First-principles data

r²SCAN shifted to the HSE06 gap predicts that Ag2F3 in C2/c has a real part of the refractive index for E ∥ b at 589 nm of 2.34, a 589 nm refractive index for polarization 23° off the c-axis of 2.57 and a n(589 nm) at 56° from the a axis of 3.26.
r²SCAN shifted to the HSE06 gap + spin-orbit coupling predicts that RbNa3Ag2Bi2 in Pm has a real part of the refractive index for E ∥ b at 589 nm of 3.41, a n(589 nm) at 20° from the a axis of 3.00 and a 589 nm refractive index for polarization 31° off the c-axis of 4.38.